Simulation summary

[r2SCAN+rVV10] Bi₂Ag₃K₂Fr (R-3m, rhombohedral): energy above hull = 0.0 meV/atom, density = 6.49 g/cm³, formation energy with spin-orbit coupling = -0.310 eV/atom
[HSE06] Rb3Li2F5 (I4/mmm): calculated least direct gap = 8.33 eV, calculated band gap with spin-orbit coupling = 8.22 eV
[r2SCAN] Mg4NbPt5 (P4/mmm): width of hyperbolic range = 0.00 eV, mean interband ε2 from 800 to 2500 nm = 43
[r2SCAN+rVV10] BiSiSe₃ (R-3, rhombohedral) (remark: without LO-TO splitting): top optical phonon = 539 cm-1
[r2SCAN] ZrLa₆O₁₂ (R-3, rhombohedral): density = 5.96 g/cm³
[HSE06] Al₃YN₄ (Cm, monoclinic), Al 2p3/2 XPS peak: binding energy from the valence band top = 71.46 eV
[r2SCAN+rVV10 with HSE06 band edges] β-V2O5 (P21/m), N on O's site, site 2e at 0.44 0.25 0.32 (remark: further charges may be stable): emission width at 300 K (hole capture at charge -1) = 0.53 eV
[r2SCAN] KCd11(CN2)12 (C2/m), (33-1) surface: surface energy = 0.4 J/m2
[r2SCAN] Pt₆Ni₅Mn (Cmmm, orthorhombic): resistivity times mean free path along worst axis = 11.1 ×10⁻¹⁶ Ω m², spin polarisation of current = 54 %
[r2SCAN+U] Ag₂MnO₆P (C2/m, monoclinic): energy of formation = -1.5 eV/atom
[r2SCAN+rVV10] Bi₃O₂S₃ (I4/mmm, tetragonal), (1 1 6) surface plane, top layer Bi₂S, then Bi, from the bulk band edges: surface electron affinity = 4.0 eV
[r2SCAN] Fe₃Y₂Si₆ (P-3m1, trigonal): density = 5.07 g/cm³, energy above competing phases = 69 meV/atom, cohesive energy = 5.03 eV/atom, states at Fermi level = 0.52 per eV per atom
[r2SCAN] ScPdZnAl (F-43m): elastic constant (C11) = 145 GPa, elastic constant (C12) = 106 GPa, elastic constant (C44) = 64.3 GPa
[r2SCAN] IrCsHF₆ (P1, triclinic): magnetisation = 0.078 T
[r2SCAN] Ga₂Pd₂MgSr (P-3m1, trigonal): nearest neighbours (Pd–Ga) = 2.55 Å, nearest neighbours (Mg–Pd) = 2.81 Å, nearest neighbours (Sr–Ga) = 3.38 Å
[r2SCAN shifted to the HSE06 gap] BeLi₂Cl₄ (Pnma, orthorhombic): refractive index at long wavelengths = 1.69, electronic permittivity = 2.86, refractive index at 589 nm = 1.71, birefringence at long wavelengths = 0.009, birefringence at 589 nm = 0.009, Abbe number = 54
[HSE06] Mn₅KS₈ (P-1, triclinic): calculated band gap = 1.0 eV
[r2SCAN] AuCa₂Si₂ (C2/m, monoclinic): shear modulus = 34.1 GPa, Young's modulus = 81.4 GPa, Poisson ratio = 0.20, density = 4.96 g/cm³, hydrostatic bulk modulus = 30.1 GPa, universal anisotropy index = 3.5
[r2SCAN] CuVNb₆ (I4/mmm, tetragonal): log moment slope with log volume = 3.68, hydrostatic bulk modulus = 168 GPa
[vdW-DF2] Rh2O3(II)-type Fe₂O₃ (Pbcn, orthorhombic), -2.25% (100) biaxial strain: net moment = 1.5 μB/atom; vs measured: unstrained Fe2O3 (maghemite (γ)): saturation moment per atom = 0.472 μB (0 K)
[HSE06] HfZrIr2Co2In2 (P-4m2): volume = 17 Å³/atom
[r2SCAN] InZrMg (Amm2, orthorhombic): energy of formation = -0.3 eV/atom
[r2SCAN] IrNi₂ScB (P4/mmm, tetragonal): mean Bader charge (Sc) = 1.69 e, mean Bader charge (Ni) = -0.17 e, mean Bader charge (Ir) = -1.10 e, mean Bader charge (B) = -0.25 e
[PBEsol] AlBe₂Ir (Fm-3m, cubic), (1 1 1) surface plane: surface energy = 1.4 J/m2